BEEF-vdW run on orthorhombic LiMnZrS4 in #74 finished: highest spin moment of any atom = 3.719 μ_B
hybrid DFT (HSE06) run on rhombohedral PrNiO3 (remark: doubtful: the run may have ended in a false, metastable or unconverged electronic or spin state) finished: highest spin moment of any atom = 1.561 μ_B